Calculated properties

## Na3AcBi2Se6 [C2/m]
r²SCAN+rVV10 results
volume of the unit cell (Z = 2): 662.2 Å³

## Zr3VC4 [Cmmm]
HSE06 results
unit-cell volume (16 atoms): 188.8 Å³
volume per atom: 11.80 Å³

## Mg2PoTe [P3m1, trigonal]
r2SCAN results
volume of the conventional unit cell: 141.2 Å³
number of formula units Z: 1

## ordered Ta0.75Nb0.25Pd2 [C2/m, monoclinic]
mBEEF results
unit cell volume: 365.5 Å³
number of atoms in the cell: 24
volume per atom: 15.23 Å³

## MgZnY4O8 [F-43m, cubic]
optPBE-vdW results
cell volume: 818.7 Å³
number of formula units Z: 4
volume per atom: 14.62 Å³

## Mg2CoZn2Cu [C2/m, monoclinic]
PBEsol results
unit cell volume: 171.1 Å³
number of atoms in the cell: 12

## CaMgO2 [Pmmn]
r²SCAN+D3(BJ)-ATM results
cell volume V: 91.71 Å³
number of formula units Z: 2

## Ba2YAuO6 [Fm-3m, cubic]
PET-MAD-S 1.6+D3(BJ) (machine-learned potential) results
unit cell volume (40 atoms): 587.0 Å³

## SrCaF4 [R-3m, rhombohedral]
PBE results
unit cell volume (hexagonal axes): 554.4 Å³
number of formula units Z: 6
volume per atom: 15.40 Å³

## Ti5VIr6 [Immm, orthorhombic]
r2SCAN results
unit cell volume (24 atoms): 353.8 Å³

## La4GeBiTe2 [P2/m, monoclinic]
r²SCAN+rVV10 results
volume of the conventional unit cell (Z = 1): 270.6 Å³

## Na2CdTe2 [Ibam, orthorhombic]
r²SCAN+rVV10 results
cell volume (20 atoms): 613.8 Å³

## CdI2-type titanium ditelluride
LDA results
unit cell volume (Z = 1): 76.17 Å³
volume per atom: 25.39 Å³

## VWSe4 [P-6m2]
r²SCAN+rVV10 results
unit cell volume (6 atoms): 123.6 Å³
volume per atom: 20.60 Å³

## Tl2Ag2HgZn3As4Se12 [C2, monoclinic]
r²SCANh results
conventional cell volume: 1272 Å³
number of formula units Z: 2

## cubic NO2 [Im-3]
rVV10 results
unit cell volume (Z = 12): 462.0 Å³

## In2PSb [P3m1, trigonal]
PET-OMAD-S (machine-learned potential) results
unit cell volume: 119.1 Å³
number of formula units Z: 1
volume per atom: 29.77 Å³

## Ca4RuN4 [P-1, triclinic]
r²SCAN+rVV10 results
unit cell volume (Z = 2): 270.4 Å³
volume per atom: 15.02 Å³

## KO3Cl phase II [R3m]
r2SCAN results
unit cell volume (hexagonal axes): 238.7 Å³
number of formula units Z: 3

## YScGa6N8 [C2/m]
SevenNet-0 (machine-learned potential) results
unit cell volume: 344.6 Å³
number of formula units Z: 2
volume per atom: 10.77 Å³

## YTi2Ru3 [P4/mmm, tetragonal]
HSE06 results
unit cell volume: 95.00 Å³
number of atoms in the cell: 6

## scandium(III) selenide [C2/m, monoclinic]
r²SCAN+rVV10 results
volume of the unit cell (Z = 4): 475.6 Å³

## FeSi-type osmium monosilicide
r2SCAN results
unit-cell volume: 107.7 Å³
number of atoms in the cell: 8

## ordered Hf0.8Ti0.2Se1.6Te0.4 [P3m1, trigonal]
rev-vdW-DF2 results
unit cell volume: 377.7 Å³
number of atoms in the cell: 15
volume per atom: 25.18 Å³

## Os4CdB4Pb [Cmmm, orthorhombic]
PET-OMat-S (machine-learned potential) results
cell volume V: 259.6 Å³
number of atoms in the cell: 20
volume per atom: 12.98 Å³

## CmPt2 [Fd-3m, cubic]
HSE06 results
volume of the unit cell (24 atoms): 457.4 Å³

## ordered Ga0.5Al0.5As0.5Sb0.5 [P2/m, monoclinic]
r2SCAN results
unit cell volume (8 atoms): 212.8 Å³

## Hf5ZrSn2Ge [Amm2, orthorhombic]
SevenNet-0 (machine-learned potential) results
conventional cell volume: 388.7 Å³
number of atoms in the cell: 18

## Sc3Mg2Tc [P-3m1, trigonal]
revTPSS results
unit cell volume (Z = 1): 119.7 Å³

## ZrTiSn2Se8 [P2/m]
PBE+D3(BJ) results
volume of the unit cell: 290.1 Å³
number of formula units Z: 1
volume per atom: 24.18 Å³

## SnWO5 [Pnna, orthorhombic]
r²SCAN+rVV10 results
volume of the conventional unit cell: 327.3 Å³
number of atoms in the cell: 28

## LaPS [P2_1/m, monoclinic]
r²SCAN+rVV10 results
volume of the conventional unit cell: 277.0 Å³
number of atoms in the cell: 12
volume per atom: 23.08 Å³